First-principles data

DFT (r2SCAN) run on Pd₆B [C2/c, #15] finished: average volume per atom = 14 Å^3/atom
DFT-PBEsol run on Cu₇Ti₂ [Fmmm, #69] finished: average volume per atom = 12 Å^3/atom
DFT (r2SCAN) run on Mg₂Cu₂O₃ [P222, #16] finished: average volume per atom = 11 Å^3/atom
SevenNet-l3i5 (machine-learned potential) run on GeSi₈C [R3m, #160], under uniaxial strain of -3% in the [112̄0] direction finished: average volume per atom = 18 Å^3/atom